Calculated properties

According to r2SCAN with HSE06 band edges, H(i) in BaPd(SO4)2 (C2/m, #12) has a transition level above valence band (+1/0) of 2.02 eV, a transition level below conduction band (+1/0) of 1.30 eV, a transition level above valence band (0/-1) of 3.17 eV and a transition level below conduction band (0/-1) of 0.16 eV.
At the G₀W₀@r2SCAN (with r2SCAN's spin-orbit coupling added) level, Sr2HfO4 (P42/ncm) shows a calculated least direct gap by G0W0 with spin-orbit coupling of 6.22 eV and a calculated excess of the least direct gap over the band gap by G0W0 with spin-orbit coupling of 0.03 eV.
According to r2SCAN+rVV10, SiH2SeS (P1, #1) has a nearest neighbours (H–H) of 0.75 Å, a nearest neighbours (Si–S) of 2.17 Å and a nearest neighbours (Si–Se) of 2.28 Å.
At the HSE06 level, beta1-Cu3Al (uniaxial strain ∥ [001]: +1%) shows a volume of 12.5 Å³/atom.
According to r²SCAN, Sc6Ge2P3Se (C2/m, #12) has a unscreened plasma energy of free electrons of 2.87 eV, a least unscreened plasma energy over polarisations of 2.15 eV, a lowest plasmon of 17.33 eV, a sunlight absorbed by an opaque piece of 55 %, a daylight through a 10 nm film of 37 % and a width of hyperbolic range of 0.00 eV.
According to r2SCAN+rVV10, the yttrium scandium antimonide YSc3Sb4 (Cmmm, #65) has an elastic constant (C44) of 28.2 GPa, an elastic constant (C55) of 70.7 GPa and an elastic constant (C66) of 28.6 GPa.
At the HSE06 level, FeVP2O8F2 (P-1) shows a calculated band gap of 2.38 eV.
According to r2SCAN+rVV10, the thallium erbium yttrium selenide Tl3Er2YSe6 (C2/m, #12) has a band centre from the valence band top (filled shells, Se 4p) of -2.76 eV.
At the r²SCAN level, intermetallic Ca2AgGa6Sn (P-4m2, #115) shows an absorption of a small sphere in water (400 to 700 nm) of 11 μm²/μm³ and an absorption of a small sphere in water (700 to 1350 nm) of 4.8 μm²/μm³.
At the r2SCAN+rVV10 level, CsGaS2-mC16 (C2/c, #15) shows a highest phonon frequency of 397 cm-1, a mean phonon frequency of 173 cm-1, a Debye temperature of the mean phonon frequency of 332 K, a widest phonon gap of 61 cm-1, a zero point energy of 32.2 meV/atom and an isochoric specific heat at 298 K of 0.345 J/(g K).
According to r2SCAN+D3(BJ), a free-standing 2D crystal of vanadium oxytrifluoride (P21/c, #14) (1L) has a cleavage energy of 0.21 J/m2.
At the HSE06 level, Al(Mg) in ordered Mg0.5Cd0.5Te (Pmn21, #31) shows a transition level above valence band (+1/0) of 2.32 eV, a transition level below conduction band (+1/0) of 0.03 eV, a transition level above valence band (0/-1) of 2.34 eV and a transition level below conduction band (0/-1) of 0.01 eV.
At the r²SCAN level, the tungsten silicide W3Si4 (I4/mmm, #139) shows a shear modulus of 193 GPa, a Young's modulus of 459 GPa, a Poisson ratio of 0.19, a density of 11.5 g/cm³, a hydrostatic bulk modulus of 247 GPa and a universal anisotropy index of 0.31.
According to r²SCAN, Al(Ti) in a-O-Ti (33.3 at.% Ti, balance O) (mean value for the sites sampled) (remark: the same calculation in HSE06 failed its lab check; a learned potential made the glass) has a transition level above valence band (0/-1) of 0.30 eV.
According to r2SCAN shifted to the HSE06 gap, the thallium platinum sulfide TlPt2S3 (P-3m1, #164) has a calculated onset above band gap of 0.01 eV, an onset of direct absorption at 10 per μm of 1.79 eV, a direct absorption at 589 nm of 23 per μm and an efficiency of an ideal solar cell 0.5 μm thick by direct absorption of 30.1 %.
At the r2SCAN+U shifted to the HSE06 gap level, SrCr10O15 (Cmce) shows a refractive index at 589 nm (along a) of 1.75, a refractive index at 589 nm (along b) of 1.09 and a refractive index at 589 nm (along c) of 1.60.